Simulation summary

Compound  Space group  System  Method  Result
CrAlSe3  P21/m  sheet, 2 layers  LDA  surface electron affinity 5.0 eV
Sc4SnSbTe2  No. 10  -  r²SCAN+rVV10  stiffness coefficient c11 120 GPa; stiffness coefficient c12 37.1 GPa; stiffness coefficient c13 47.6 GPa; stiffness coefficient c22 119 GPa; stiffness coefficient c23 48.2 GPa; stiffness coefficient c33 106 GPa
Ba3SrI8  No. 139  -  HSE06  calculated minimum direct energy gap 4.16 eV
RbMgInBr6  No. 163  -  HSE06  calculated band gap E_g 4.1 eV
PtRh  P4/mmm  -  GGA-PBEsol  DOS near E_F (about ±0.2 eV) 1.732 states/eV per atom; Drude ħω_p (rms average over x, y and z) 9.233 eV; in-plane Drude plasma frequency 9.105 eV; ħω_p,c 9.484 eV; (ρλ)_avg over directions 3.217 10⁻¹⁶ Ω m²; in-plane ρ_0 × λ (⊥ c) 3.271 10⁻¹⁶ Ω m²
YZr5Si5O20(PO4)  No. 21  -  r²SCAN  EFG tensor eigenvalue V_zz for Y 6.02 ×10²¹ V/m²; η of the EFG at Y 0.53; EFG tensor eigenvalue V_zz for P -0.26 ×10²¹ V/m²; η of the EFG at P 0.89
K2SrMgBr6  P21/c  -  r²SCAN+rVV10  per-atom electron population of the occupied K(3p) states 6.0; occupied K 3p band center relative to the valence band maximum -11.57 eV; per-atom electron population of the occupied Br(4p) states 5.8; occupied Br 4p band center relative to the valence band maximum -0.92 eV
SrMg2Bi2  No. 164  -  HSE06 + spin-orbit coupling  a-axis Seebeck coefficient α_a (undoped, T = 300 K) -606 uV/K; a-axis Seebeck coefficient α_a (undoped, T = 600 K) -272 uV/K; a-axis Seebeck coefficient α_a (undoped, T = 900 K) -195 uV/K; intrinsic Seebeck coefficient along the c axis at 300 K -597 uV/K; intrinsic Seebeck coefficient along the c axis at 600 K -23 uV/K; intrinsic Seebeck coefficient along the c axis at 900 K 120 uV/K
LaTiNbO6  C2  -  r²SCAN  stiffness coefficient c11 182 GPa; stiffness coefficient c12 73.9 GPa; stiffness coefficient c13 99.9 GPa; stiffness coefficient c22 222 GPa; stiffness coefficient c23 128 GPa; stiffness coefficient c33 230 GPa
Ca2(SO4)2·H2O  No. 5  -  r²SCAN  hole mass 14° off the a-axis 24 m_e; m_h* along b 29 m_e; m_h* (14° from c*) 32 m_e
Ca4Si2O7F2  P21/c  -  r²SCAN  formation energy -3.5 eV per atom
La5Co2  C2/c  -  r²SCAN  plasma frequency ω_p 1.94 eV; Fermi-surface rms average of v_F 2.33 ×10⁵ m/s; resistivity–mean free path product (ρλ) 32.2 ×10⁻¹⁶ Ω m²; lowest free-carrier plasma energy 1.62 eV; maximum Drude plasma frequency 2.32 eV; product of resistivity and electron mean free path along the most favourable axis 23.1 ×10⁻¹⁶ Ω m²
wurtzite-stannite copper zinc tin sulfide  -  Cu on the Zn site, Δμ at the growth limit of lowest defect ΔH_f  r²SCAN with HSE06 band edges  formation energy ΔE_f with the Fermi level at the center of the bandgap 0.17 eV
Li3FeF6  Pna21  -  r²SCAN+U  formation energy -3.0 eV per atom
CsTlAgCl3  No. 11  -  r²SCAN+rVV10 shifted to the HSE06 gap  n_∞ 1.80; high-frequency relative permittivity 3.24; n(589 nm) 1.84; Δn(λ → ∞) 0.028; birefringence at 589 nm 0.034; ν_d 26
MgNi12B5  No. 71  -  r²SCAN  ρλ along the worst axis 28.7 ×10⁻¹⁶ Ω m²